First-principles data

Crystal & Symmetry & System & Method & Result \\
\hline
KScTeS & No. 160 & - & r2SCAN+rVV10 & theoretical electronic band gap 1.01 eV \\
alpha-NbPd₃ & - & biaxially strained by +3% in the (110) plane & PET-OMAD-S (machine-learned potential) & energy relative to the unstrained structure 28.89 meV per atom; mean in-plane stress (negative in compression) 10.05 GPa \\
BeSO₄ & No. 155 & - & r2SCAN+rVV10 & exfoliation energy normalised by in-plane area 8.9 meV Å⁻² \\
BaLa2ZnS5 & I4/mcm & N on S's site, site 16l at 0.15 0.65 0.36 & DD-RSH-CAM & (+3/+2) charge transition level above the VBM 0.05 eV; (+3/+2) charge transition level below the CBM 2.58 eV; (+2/+1) charge transition level above the VBM 0.90 eV; (+2/+1) charge transition level below the CBM 1.72 eV; (+1/−1) charge transition level above the VBM 1.13 eV; (+1/−1) charge transition level below the CBM 1.50 eV \\